Simulation summary

formula	space group	functional	remark	result
Ag4Al3	Cm	r2SCAN	-	energy above hull 29 meV/atom; cohesive energy 3.20 eV/atom; states at Fermi level 0.32 per eV per atom; unenhanced Sommerfeld coefficient 5.32 mJ/(mol K²); density 7.39 g/cm³
Zr2NiAsP	P63/mmc	PBEsol+DMFT	-	electronic heat capacity coefficient γ 2.025 mJ/(mol K²)
BaIrCuAl5	Imm2	r2SCAN	-	energy above hull 15 meV/atom; cohesive energy 4.41 eV/atom; states at Fermi level 0.28 per eV per atom; unenhanced Sommerfeld coefficient 5.20 mJ/(mol K²); density 5.68 g/cm³; formation energy with spin-orbit coupling -0.527 eV/atom
amorphous Si45Te55	-	r2SCAN+rVV10	a learned potential made the glass	vibrational entropy at 300 K 4.47 k_B per atom; zero-point energy 35.9 meV/atom